DFT results

## Cs$_{2}$Be$_{2}$F$_{7}$ (cesium beryllium fluoride) (C2/m)
r2SCAN results
magnetization M: 0.09 μB/atom

## Zn$_{4}$Ga$_{4}$Sn intermetallic (C2/m)
r2SCAN results
L*: 93
a* value: 0.00
CIELAB b* (+ yellow, − blue): -1
colour coordinate C* (CIELAB): 1

## Hf$_{2}$Pt$_{2}$AlSb (hafnium platinum aluminum antimonide) (I$\bar{4}$2d)
HSE06 + spin-orbit coupling results
undoped conductivity σ divided by scattering time τ at 600 K: 4.1e-05 ×10¹⁸ per Ω m s
undoped conductivity σ divided by scattering time τ at 900 K: 0.0044 ×10¹⁸ per Ω m s

## Hf$_{2}$TaInC (hafnium tantalum indium carbide) (P4/mmm)
PET-OMat-S (machine-learned potential) results
elastic stiffness constant C$_{44}$: 53.67 GPa
polycrystalline Poisson's ratio ν (Hill average): 0.321
longitudinal wave velocity of the polycrystalline aggregate: 4.350 km s⁻¹
S-wave velocity of the polycrystalline material: 2.236 km s⁻¹
θ$_{D}$ from the mean sound velocity: 285.5 K

## U$_{4}$Ir$_{4}$TlIn intermetallic (P4/m)
HSE06 results
magnetization M: 0.84 μB/atom

## thallium(I) phosphate (P6$_{3}$)
r2SCAN results
hole Fröhlich parameter α$_{h}$: 4.19
binding energy of the hole polaron: 131 meV
polaron-renormalised hole mass: 4.5 m_0
average LO phonon energy: 29 meV

## Be$_{3}$ZnTe$_{4}$ (beryllium zinc telluride) (P$\bar{4}$3m)
PET-OMAD-S+D3(BJ) (machine-learned potential) results
ΔE$_{mix}$ vs. F$\bar{4}$3m ZnTe and F$\bar{4}$3m BeTe: 14.43 meV atom⁻¹

## YLuNb$_{2}$O$_{8}$ (yttrium lutetium niobium oxide) (C2), (1+1) SL
LDA results
theoretical E$_{g}$: 3.64 eV

## VHI$_{4}$ (C2/c)
r2SCAN+U+rVV10 results
hull distance: 62 meV atom⁻¹
crystal density: 4.16 g/cc
DFT+SOC formation energy: -0.314 eV atom⁻¹

## YIn$_{5}$ intermetallic (Cmmm)
r2SCAN results
absorption cross section per unit volume of a small sphere in water from 400 to 700 nm: 8.0 μm²/μm³
absorption cross section per unit volume of a small sphere in water from 700 to 1350 nm: 2.2 μm²/μm³

## Pt$_{3}$Zn$_{2}$Ga intermetallic (Pmmm), (111) face
r2SCAN+rVV10 results
work function φ: 4.91 eV

## Zr$_{3}$In$_{2}$Zn intermetallic (P4/mmm)
PBEsol results
lowest optical phonon frequency at Γ (imaginary shown as negative): 75.73 cm⁻¹
phonon-limited in-plane resistivity ρ$_{ab}$ at 300 K: 19.87 μΩ-cm
phonon contribution to the c-axis resistivity at 300 K: 89.56 μΩ-cm
e-ph coupling constant: 0.334
electron mean free path at 300 K: 7.138 nm

## Cs$_{2}$AuCl (cesium gold chloride) (P4/mmm)
HSE06 results
lowest optical phonon frequency at Γ (imaginary shown as negative): 34.31 cm⁻¹

## titanium(III) metaphosphate (Cc)
HSE06 results
theoretical minimum vertical gap between the valence and conduction bands: 3.08 eV

## Nb$_{2}$VRu$_{3}$ intermetallic (P4/mmm)
r2SCAN results
electron occupation of the 4d subshell per niobium atom: 4.1
occupied Nb 4d band center relative to the Fermi level: -2.78 eV
electron occupation of the 3d subshell per vanadium atom: 3.8
occupied V 3d band center relative to the Fermi level: -2.98 eV
electron occupation of the 4d subshell per ruthenium atom: 7.3
occupied Ru 4d band center relative to the Fermi level: -3.09 eV

## zinc-blende ZnO, Cl on the O site
HSE06 results
remark: further charges may be stable
trap level E$_{t}$ − E$_{v}$ (+1/0): 2.37 eV
trap depth E$_{c}$ − E$_{t}$ (+1/0): 0.03 eV

## Pnma Cr3C(010) on P3121 Se(10-10)
r2SCAN+rVV10 results
minimum interfacial distance: 2.36 Å
interface dipole (ID): -0.18 eV

## Zr$_{3}$Co$_{4}$Ga$_{2}$ intermetallic (C2/m)
r2SCAN results
remark: metallic, and in good metals electrons carry most of the heat
B/G ratio: 3.03
longitudinal speed of sound: 4.85 km s⁻¹
transverse wave speed c$_{T}$: 2.32 km s⁻¹
average elastic wave velocity v$_{m}$: 2.61 km s⁻¹
Debye temperature: 311 K
minimum lattice thermal conductivity κ$_{min}$: 0.85 W m⁻¹ K⁻¹

## TaPd$_{2}$Cu intermetallic (Fmmm)
r2SCAN results
DOS near E$_{F}$ (about ±0.4 eV): 0.517 states/eV per atom

## MnSnSb (manganese tin antimonide) (Fmmm), (111) face, Sn-terminated, with Mn beneath
r2SCAN results
specific surface energy: 0.54 J m⁻²

## Mg$_{5}$Au intermetallic (Cmcm)
r2SCAN results
formation energy from the elements: -0.23 eV atom⁻¹

## K3CaHP2O8 (C2/m), electrons
r2SCAN + spin-orbit coupling results
Seebeck coefficient at 600 K and a carrier concentration of 1e+18 cm⁻³: -499 uV/K
Seebeck coefficient at 600 K and a carrier concentration of 1e+19 cm⁻³: -303 uV/K
Seebeck coefficient at 600 K and a carrier concentration of 1e+20 cm⁻³: -128 uV/K

## Cs4Y3NpTe8 (R-3m)
r2SCAN+rVV10 results
electric field gradient V$_{zz}$ at Y: -1.41 ×10²¹ V/m²
quadrupole asymmetry parameter for yttrium: 0.86

## orthorhombic Ba2SiO4 (Pnma), on the r2SCAN structure
r2SCANh results
theoretical minimum vertical gap between the valence and conduction bands: 6.24 eV